Computed values

DFT-r2SCAN gives La2OS2 in Pnma a C44 of 24.7 GPa, a C55 of 28.0 GPa and a C66 of 23.8 GPa.